Formula, Space group, Theory, Remark, Result
rhombohedral CdSnF6, "R-3, No. 148", r²SCAN, -, total magnetic moment 0.00 μB/formula unit
cubic Ni8Pd3As4, "Fm-3m, No. 225", PBEsol, -, total magnetic moment 0.00 μB/formula unit
orthorhombic ThWB4, "Cmmm, No. 65", r²SCAN, -, net magnetic moment 0.00 μB per formula unit
orthorhombic GeOF2, "Cmc2_1, No. 36", r2SCAN+rVV10, -, net magnetic moment 0.00 μB per formula unit
orthorhombic Cs2SiSb2, "Ibam, No. 72", r2SCAN+rVV10, -, net moment 0.00 μB/formula unit
tetragonal Fe3Al4Si, "P4/mmm, No. 123", r²SCAN, -, magnetic moment per formula unit 0.00 μB
cubic PdNi, "Pm-3m, No. 221", WC, another spin order may be lower, total magnetic moment per formula unit 0.97 μB
tetragonal NaNbNi2Sb2, "I-42d, No. 122", r²SCAN, -, net moment per formula unit 0.00 μB
monoclinic Pd3V4Te16, "C2/m, No. 12", r2SCAN+rVV10, -, net moment per formula unit 0.12 μB
triclinic TlCu7Ga8O16, "P1, No. 1", r²SCAN, -, total magnetic moment 0.00 μB per formula unit
orthorhombic YSc2Te, "Cmcm, No. 63", r2SCAN+rVV10, the magnetic order is undecided, total magnetic moment per formula unit 0.93 μB
tetragonal ZrCo2B2, "I4/mmm, No. 139", r²SCAN, -, total magnetic moment 0.00 μB/formula unit